* TaMoC2 (space group P-6): HSE06 hybrid DFT density of electronic states g(E) within roughly 0.4 eV on either side of the Fermi level 0.230 states/eV per atom
* Y9CuPd23Au3 (space group Cm): SG4 density of electronic states g(E) within roughly 0.4 eV on either side of the Fermi level 0.482 states/eV per atom
* Pt2PdAl (space group P4/mbm), zinc on the aluminum site, 1-in-8 replacement: r2SCAN meta-GGA density of electronic states g(E) within roughly 0.4 eV on either side of the Fermi level 0.533 states/eV per atom
* La3Ag2Al7 (space group R-3m): optB88-vdW density of electronic states g(E) within roughly 0.4 eV on either side of the Fermi level 0.431 states/eV per atom
* Co2Ni3Cu2Al7 (space group Amm2): GGA-PBEsol density of electronic states g(E) within roughly 0.4 eV on either side of the Fermi level 0.392 states/eV per atom
* LaNiO2 (space group P4/mmm), scandium on the nickel site, 1-in-8 replacement: GGA-PBEsol (remark: doubtful) density of electronic states g(E) within roughly 0.4 eV on either side of the Fermi level 0.197 states/eV per atom, DOS spin polarization near EF -7.50 %, total magnetization of the cell 1.5 μB, largest local magnetic moment (spin contribution) 0.718 μB
* Cu3SbS4 (space group Pmn21), In substituting for Sb, 1 in 4: GGA-PBEsol density of electronic states g(E) within roughly 0.4 eV on either side of the Fermi level 0.383 states/eV per atom
* Sr4PdCuZn2 (space group P-6): GGA-PBEsol (remark: doubtful) density of electronic states g(E) within roughly 0.4 eV on either side of the Fermi level 0.714 states/eV per atom, energy relative to the P-6m2 ordering 0.546 meV per atom
* Ca2ScPt4Si3 (space group C222), neutral silicon vacancy defect (8-fold site), cell size N_atoms = 30: HSE06 hybrid DFT density of electronic states g(E) within roughly 0.4 eV on either side of the Fermi level 0.445 states/eV per atom
* InB5P3Sb3 (space group P3m1): HSE06 hybrid DFT density of electronic states g(E) within roughly 0.4 eV on either side of the Fermi level 0.120 states/eV per atom, elastic tensor component C11 198.4 GPa, elastic tensor component C12 73.17 GPa, elastic tensor component C13 8.12 GPa, elastic tensor component C33 71.89 GPa, elastic tensor component C44 -5.75 GPa
* Pt9AuSn2 (space group P4/mmm), biaxially strained by +1% in the (001) plane: r2SCAN meta-GGA density of electronic states g(E) within roughly 0.4 eV on either side of the Fermi level 0.771 states/eV per atom, direction-averaged in-plane stress σip (positive for tension) 1.739 GPa
* Yb4Ag3PtSb4 (space group P-43m): LAK (remark: doubtful) density of electronic states g(E) within roughly 0.4 eV on either side of the Fermi level 0.308 states/eV per atom
* Al4Ta2C5 (space group C2/m), neutral carbon vacancy defect (next to 3 Al and 3 Ta), cell size N_atoms = 33: r2SCAN+SOC density of electronic states g(E) within roughly 0.4 eV on either side of the Fermi level 0.135 states/eV per atom
* TaNbPd (space group P4/nbm), 2:2 superlattice: DFT-LDA density of electronic states g(E) within roughly 0.4 eV on either side of the Fermi level 0.917 states/eV per atom
* CdSn2S3 (space group I4/mmm), I4mm order: TASK density of electronic states g(E) within roughly 0.4 eV on either side of the Fermi level 0.035 states/eV per atom
* CrZrN2 (space group C2/m), spin spiral with a rotation angle of 120°: WC density of electronic states g(E) within roughly 0.4 eV on either side of the Fermi level 0.475 states/eV per atom, largest local magnetic moment (spin contribution) 1.797 μB, magnetic energy difference ΔE vs. the FM-start calculation 136.2 meV per Cr atom
* MoAu4 (space group C2/m): GGA-PBEsol density of electronic states g(E) within roughly 0.4 eV on either side of the Fermi level 0.828 states/eV per atom, largest local magnetic moment (spin contribution) 1.305 μB
* filled skutterudite YRu4P12: r2SCAN meta-GGA density of electronic states g(E) within roughly 0.4 eV on either side of the Fermi level 0.185 states/eV per atom
* CrIr2 (space group C2/m): HSE06 hybrid DFT density of electronic states g(E) within roughly 0.4 eV on either side of the Fermi level 0.668 states/eV per atom, maximum phonon frequency at Γ (simulation cell) 251.8 cm⁻¹, largest local magnetic moment (spin contribution) 3.118 μB
* Ni2HfGe2 (space group I4/mmm), neutral nickel vacancy defect, cell size N_atoms = 25: AM05 density of electronic states g(E) within roughly 0.4 eV on either side of the Fermi level 0.572 states/eV per atom
* V5W3 (space group Cmmm): rMS-RPBEl density of electronic states g(E) within roughly 0.4 eV on either side of the Fermi level 1.137 states/eV per atom
* ScNi7 (space group P-6m2), Fe substituting for Ni (site 3 of 3), 1 in 21: HSE06 hybrid DFT density of electronic states g(E) within roughly 0.4 eV on either side of the Fermi level 0.300 states/eV per atom, DOS spin polarization near EF -31.57 %, total magnetization of the cell 14.86 μB, largest local magnetic moment (spin contribution) 3.315 μB
* Cr2Mn3In (space group P4/mmm): WC density of electronic states g(E) within roughly 0.4 eV on either side of the Fermi level 1.038 states/eV per atom
* Ge2SnSi2C3 (space group P1): PBEsol+D3(BJ) density of electronic states g(E) within roughly 0.4 eV on either side of the Fermi level 0.113 states/eV per atom